Task: estimate the DFT (PBEsol) result for tetragonal LNO327 (remark: doubtful).
Answer: energy of formation -2.52 eV/atom